Computed values

formula	symmetry	method	result
orthorhombic Ge2HfSi2Ti3	Pmm2, No. 25	WC	cell volume V 126.6 Å³; number of formula units Z 1; volume per atom 15.82 Å³
monoclinic Ir2MnRhSi2	P21/m, No. 11	r2SCAN meta-GGA	cell volume V (Z = 2) 166.9 Å³; volume per atom 13.91 Å³
tetragonal BiCa2F	P4/nmm, No. 129	r2SCAN meta-GGA	cell volume V 230.5 Å³; number of atoms in the cell 8; volume per atom 28.81 Å³
Y-123 (Ba2Cu3O7Y)	-	r²SCAN+U	cell volume V 173.4 Å³; number of formula units Z 1